DFT-PBEsol run on rhombohedral Pb2CGe (R3m) finished: cell volume V (hexagonal axes) = 591.9 Å³, number of formula units Z = 6, volume per atom = 24.66 Å³
DFT-PBE run on orthorhombic Na3FeP2 (Ibam) finished: cell volume V (24 atoms) = 506.9 Å³
DFT-r2SCAN run on Sc3Zr6C8 (P3m1) finished: cell volume V (17 atoms) = 236.8 Å³
HSE06+D3 run on monoclinic Li2Pb2S3 (C2/m) finished: cell volume V = 292.3 Å³, number of formula units Z = 2, volume per atom = 20.88 Å³